DFT results

Q: What does HSE give for the O$_{\mathrm{C}}$-Sc$_{\mathrm{Si}}$ associate in 4H-carborundum in P6$_3$mc?
A: The pair binding energy (energy released on pairing) for Fermi energy at the valence band edge is 2.04 eV, the pair binding energy (energy released on pairing) for Fermi energy at mid-gap is 2.51 eV, the pair binding energy (energy released on pairing) for Fermi energy at the conduction band edge is 1.84 eV and the pair binding energy (energy released on pairing) for neutral defects is 4.00 eV.